Q: What does DFT (r2SCAN) give for orthorhombic Sc2Ru3Si5 (Ibam, No. 72)?
A: The unscreened Drude plasma energy is 1.60 eV, the unscreened plasma energy (minimum over polarisation directions) is 0.92 eV, the ħω of the lowest plasmon is 20.08 eV, the solar absorptance of an opaque sample is 53 %, the light transmittance τv of a 10 nm layer is 25 % and the bandwidth of hyperbolic dispersion is 0.00 eV.

Task: estimate the r2SCAN+rVV10 result for monoclinic Na2CaPuSe4 (P2/m, No. 10).
Answer: magnitude of the Pu spin magnetic moment with spin-orbit coupling 3.98 Bohr magnetons

Q: What does rev-vdW-DF2 give for monoclinic YInCl6 (C2/c, No. 15)?
A: The me* is 0.88 m_e.

Q: What does rVV10 give for trigonal PtSeTe (P3m1, No. 156)?
A: The density of states within about 0.2 eV of the Fermi energy is 0.357 states/eV per atom and the Fermi velocity averaged over the Fermi surface is 4.669 10⁵ m/s.